First-principles data

compound, symmetry, case, method, remark, result
La₂AuGa₇, #115, -, r2SCAN meta-GGA, -, resistivity times mean free path along worst axis 88.0 ×10⁻¹⁶ Ω m²
monoclinic zirconia, #14, "P substituting for O, site 4e at 0.43 0.17 0.66", r2SCAN with HSE06 band edges, further charges may be stable, emission width at 300 K (hole capture at charge -1) 0.60 eV
Ca₂Mg₁₂Mn₄Rh₉Pd₈, #164, -, r2SCAN meta-GGA, -, largest atomic moment 3.92 μB; magnetisation 0.00 T; size of the spin polarisation at Fermi level 0.00 %; lead of parallel spins over the best other order -33 meV per magnetic atom
BaAu₂GeSeS₃, #1, electrons, r2SCAN + SOC, "The undoped crystal's own electrons and holes change the coefficient by 10 μV/K or more up to 10¹⁸ per cm³ at 900 K, and the second set's often at heavier doping and lower temperature too. Those values hang on the gap, and on giving electrons and holes the same relaxation time. r2SCAN usually makes a gap too narrow. HSE06 gives these bands a gap of 1.44 eV", Seebeck coefficient at 600 K (doping 1e+18 per cm³) -503 μV/K; Seebeck coefficient at 600 K (doping 1e+19 per cm³) -311 μV/K; Seebeck coefficient at 600 K (doping 1e+20 per cm³) -148 μV/K; Seebeck coefficient at 600 K (doping 1e+21 per cm³) -58 μV/K
Zr₄O₅N, #111, -, "r2SCAN, from the Fermi surface", -, mean plasma frequency 2.97 eV
CaTaB₄, #191, -, r2SCAN meta-GGA, -, volume 10.4 Å³ per atom
Cs2MnI2Cl2, C2/m, -, r2SCAN+U+rVV10 shifted to the HSE06 gap, -, refractive index at 589 nm (at 3° from a) 1.82; refractive index at 589 nm (nearly perpendicular to the ab plane) 1.86; refractive index at 589 nm (along b) 1.88
CaNi5P2, Immm, -, r2SCAN meta-GGA, -, shear modulus 73.0 GPa; Young's modulus 188 GPa; Poisson ratio 0.29; density 6.40 g/cm³; hydrostatic bulk modulus 146 GPa; universal anisotropy index 0.53
cerium disilicide, #141, -, PET-OMat-S (machine-learned potential), -, volume 19.7 Å³ per atom
Pd₅S₂, #15, (310) surface plane, RPBE, perhaps lowered by a distortion, surface energy 0.35 J/m²
La₃P₂, #164, -, r2SCAN+rVV10, -, formation energy -1.42 eV per atom
Rb2ZrTe3, P21/c, -, r2SCAN+rVV10, -, mean Bader charge (Rb) 0.79 e; mean Bader charge (Zr) 1.78 e; mean Bader charge (Te) -1.12 e